First-principles data

crystal  symmetry  theory  result
C₆H₈FeKN₃O₁₀  P2/c, No. 13  r2SCAN+U+rVV10  mean field temperature 8.0 K; Curie Weiss temperature -9.5 K; magnon bandwidth 1.1 meV
Fr₃Mn₂I₈  R3̄m, No. 166  r2SCAN  mean field temperature 162 K; Curie Weiss temperature 161 K